Computed values

monoclinic La6NiIr3 (P21/m, #11) was studied in r²SCAN, where its unit-cell volume (20 atoms) equals 579.2 Å³.